DFT results

At the r2SCAN+rVV10 level, AgTe3 [Im-3m] shows an elastic constant (C11) of 125 GPa, an elastic constant (C12) of 27.4 GPa and an elastic constant (C44) of 13.8 GPa. At the r2SCAN+rVV10 level, NbOF3 (niobium oxytrifluoride) [Cmcm] shows an elastic constant (C11) of 46.8 GPa, an elastic constant (C12) of 6.8 GPa, an elastic constant (C13) of 10.3 GPa, an elastic constant (C22) of 246 GPa, an elastic constant (C23) of 176 GPa and an elastic constant (C33) of 255 GPa. According to r2SCAN+rVV10, BiInSeS2 [P21/m] has an elastic constant (C11) of 62.4 GPa, an elastic constant (C12) of 22.1 GPa, an elastic constant (C13) of 19.5 GPa, an elastic constant (C22) of 86.3 GPa, an elastic constant (C23) of 22.3 GPa and an elastic constant (C33) of 65.0 GPa. At the r2SCAN+rVV10 level, SrAgSb [P63/mmc] shows an elastic constant (C11) of 122 GPa, an elastic constant (C12) of 43.5 GPa, an elastic constant (C13) of 23.4 GPa, an elastic constant (C33) of 58.4 GPa and an elastic constant (C44) of 28.0 GPa.